DFT results

MgHg2CdSe4 (I-42m) by r2SCAN + spin-orbit coupling (remark: The undoped crystal's own electrons and holes change the coefficient by 10 μV/K or more up to 10¹⁸ per cm³ at 600 K and up to 10¹⁹ at 900 K, and the second set's often at heavier doping and lower temperature too. Those values, of which some even have their sign reversed, hang on the gap, and on giving electrons and holes the same relaxation time. r2SCAN usually makes a gap too narrow. HSE06 gives these bands a gap of 1.03 eV) -> undoped conductivity over relaxation time (a, 600 K) 0.013 ×10¹⁸ per Ω m s, undoped conductivity over relaxation time (a, 900 K) 0.16 ×10¹⁸ per Ω m s, undoped conductivity over relaxation time (c, 600 K) 0.012 ×10¹⁸ per Ω m s, undoped conductivity over relaxation time (c, 900 K) 0.15 ×10¹⁸ per Ω m s
MgGaRhO4 (Imma) by r2SCAN + spin-orbit coupling (remark: The undoped crystal's own electrons and holes change the coefficient by 10 μV/K or more up to 10¹⁸ per cm³ at 900 K, and the second set's often at heavier doping and lower temperature too. Those values hang on the gap, and on giving electrons and holes the same relaxation time. r2SCAN usually makes a gap too narrow. HSE06 gives these bands a gap of 2.60 eV) -> undoped conductivity over relaxation time (a, 600 K) 0.00015 ×10¹⁸ per Ω m s, undoped conductivity over relaxation time (a, 900 K) 0.0093 ×10¹⁸ per Ω m s, undoped conductivity over relaxation time (b, 600 K) 0.00013 ×10¹⁸ per Ω m s, undoped conductivity over relaxation time (b, 900 K) 0.0084 ×10¹⁸ per Ω m s, undoped conductivity over relaxation time (c, 600 K) 0.00016 ×10¹⁸ per Ω m s, undoped conductivity over relaxation time (c, 900 K) 0.0098 ×10¹⁸ per Ω m s
S1 Se1 Sn3 Te1 (P21/m, No. 11) by r2SCAN + spin-orbit coupling (remark: The undoped crystal's own electrons and holes change the coefficient by 10 μV/K or more up to 10¹⁹ per cm³ at 600 K and up to 10¹⁹ at 900 K, and the second set's often at heavier doping and lower temperature too. Those values, of which some even have their sign reversed, hang on the gap, and on giving electrons and holes the same relaxation time. r2SCAN usually makes a gap too narrow. HSE06 gives these bands a gap of 0.54 eV) -> undoped conductivity over relaxation time (best conducting, 300 K) 0.0022 ×10¹⁸ per Ω m s, undoped conductivity over relaxation time (best conducting, 600 K) 0.19 ×10¹⁸ per Ω m s, undoped conductivity over relaxation time (best conducting, 900 K) 1.1 ×10¹⁸ per Ω m s, undoped conductivity over relaxation time (second, 300 K) 0.0017 ×10¹⁸ per Ω m s, undoped conductivity over relaxation time (second, 600 K) 0.16 ×10¹⁸ per Ω m s, undoped conductivity over relaxation time (second, 900 K) 0.89 ×10¹⁸ per Ω m s
ordered Ba0.5Ca0.5Te (R-3m, No. 166) by HSE06 + spin-orbit coupling -> undoped conductivity over relaxation time (a, 900 K) 5.8e-05 ×10¹⁸ per Ω m s, undoped conductivity over relaxation time (c, 900 K) 6e-05 ×10¹⁸ per Ω m s
Ir1 Nb1 S4 (Pmn21, No. 31) by HSE06 + spin-orbit coupling -> undoped conductivity over relaxation time (a, 600 K) 0.0075 ×10¹⁸ per Ω m s, undoped conductivity over relaxation time (a, 900 K) 0.20 ×10¹⁸ per Ω m s, undoped conductivity over relaxation time (b, 600 K) 0.0014 ×10¹⁸ per Ω m s, undoped conductivity over relaxation time (b, 900 K) 0.025 ×10¹⁸ per Ω m s, undoped conductivity over relaxation time (c, 600 K) 0.00050 ×10¹⁸ per Ω m s, undoped conductivity over relaxation time (c, 900 K) 0.011 ×10¹⁸ per Ω m s
YbMg2Sb2 (P-3m1) by r2SCAN + spin-orbit coupling (remark: The undoped crystal's own electrons and holes change the coefficient by 10 μV/K or more up to 10²¹ per cm³ at 300 K, up to 10²¹ at 600 K and up to 10²¹ at 900 K, and the second set's often at heavier doping and lower temperature too. Those values, of which some even have their sign reversed, hang on the overlap, and on giving electrons and holes the same relaxation time. r2SCAN can close a real gap. HSE06 gives these bands a gap of 0.65 eV; The holes are so heavy that they may hop rather than move in bands, which the calculation assumes) -> undoped conductivity over relaxation time (a, 300 K) 45 ×10¹⁸ per Ω m s, undoped conductivity over relaxation time (a, 600 K) 86 ×10¹⁸ per Ω m s, undoped conductivity over relaxation time (a, 900 K) 130 ×10¹⁸ per Ω m s, undoped conductivity over relaxation time (c, 300 K) 8.3 ×10¹⁸ per Ω m s, undoped conductivity over relaxation time (c, 600 K) 14 ×10¹⁸ per Ω m s, undoped conductivity over relaxation time (c, 900 K) 18 ×10¹⁸ per Ω m s
Sb2Te3 (C2/m) by HSE06 + spin-orbit coupling -> undoped conductivity over relaxation time (best conducting, 300 K) 0.0019 ×10¹⁸ per Ω m s, undoped conductivity over relaxation time (best conducting, 600 K) 0.22 ×10¹⁸ per Ω m s, undoped conductivity over relaxation time (best conducting, 900 K) 1.4 ×10¹⁸ per Ω m s, undoped conductivity over relaxation time (second, 300 K) 0.0013 ×10¹⁸ per Ω m s, undoped conductivity over relaxation time (second, 600 K) 0.16 ×10¹⁸ per Ω m s, undoped conductivity over relaxation time (second, 900 K) 0.98 ×10¹⁸ per Ω m s
covellite CuS (P63/mmc, No. 194) by r2SCAN + spin-orbit coupling (remark: The undoped crystal's own electrons and holes change the coefficient by 10 μV/K or more up to 10²¹ per cm³ at 300 K, up to 10²¹ at 600 K and up to 10²¹ at 900 K, and the second set's often at heavier doping and lower temperature too. Those values hang on the overlap, and on giving electrons and holes the same relaxation time. r2SCAN can close a real gap. HSE06 gives these bands no gap) -> undoped conductivity over relaxation time (300 K) 240 ×10¹⁸ per Ω m s, undoped conductivity over relaxation time (600 K) 230 ×10¹⁸ per Ω m s, undoped conductivity over relaxation time (900 K) 230 ×10¹⁸ per Ω m s
Ru3 Sn2 Ta2 (R3m, No. 160) by HSE06 + spin-orbit coupling -> undoped conductivity over relaxation time (a, 600 K) 0.0017 ×10¹⁸ per Ω m s, undoped conductivity over relaxation time (a, 900 K) 0.052 ×10¹⁸ per Ω m s, undoped conductivity over relaxation time (c, 600 K) 0.0020 ×10¹⁸ per Ω m s, undoped conductivity over relaxation time (c, 900 K) 0.055 ×10¹⁸ per Ω m s
As4 Ca3 In2 (Pnnm, No. 58) by HSE06 + spin-orbit coupling -> undoped conductivity over relaxation time (600 K) 0.00063 ×10¹⁸ per Ω m s, undoped conductivity over relaxation time (900 K) 0.017 ×10¹⁸ per Ω m s
Ag2 Hg1 S4 Sn1 (I-42m, No. 121) by HSE06 + spin-orbit coupling -> undoped conductivity over relaxation time (a, 600 K) 0.00041 ×10¹⁸ per Ω m s, undoped conductivity over relaxation time (a, 900 K) 0.018 ×10¹⁸ per Ω m s, undoped conductivity over relaxation time (c, 600 K) 0.00039 ×10¹⁸ per Ω m s, undoped conductivity over relaxation time (c, 900 K) 0.017 ×10¹⁸ per Ω m s
Ag2 Hg1 S3 Sn1 Te1 (Cm, No. 8) by r2SCAN + spin-orbit coupling (remark: The undoped crystal's own electrons and holes change the coefficient by 10 μV/K or more up to 10¹⁹ per cm³ at 300 K, up to 10²⁰ at 600 K and up to 10²⁰ at 900 K, and the second set's often at heavier doping and lower temperature too. Those values, of which some even have their sign reversed, hang on the gap, and on giving electrons and holes the same relaxation time. r2SCAN usually makes a gap too narrow. HSE06 gives these bands a gap of 0.66 eV) -> undoped conductivity over relaxation time (300 K) 0.14 ×10¹⁸ per Ω m s, undoped conductivity over relaxation time (600 K) 1.1 ×10¹⁸ per Ω m s, undoped conductivity over relaxation time (900 K) 2.6 ×10¹⁸ per Ω m s
Ga1 Hf2 Pt2 Sb1 (I-42d, No. 122) by r2SCAN + spin-orbit coupling (remark: The undoped crystal's own electrons and holes change the coefficient by 10 μV/K or more up to 10¹⁸ per cm³ at 900 K, and the second set's often at heavier doping and lower temperature too. Those values hang on the gap, and on giving electrons and holes the same relaxation time. HSE06 gives these bands a gap of 1.20 eV) -> undoped conductivity over relaxation time (a, 600 K) 0.00050 ×10¹⁸ per Ω m s, undoped conductivity over relaxation time (a, 900 K) 0.024 ×10¹⁸ per Ω m s, undoped conductivity over relaxation time (c, 600 K) 0.00045 ×10¹⁸ per Ω m s, undoped conductivity over relaxation time (c, 900 K) 0.021 ×10¹⁸ per Ω m s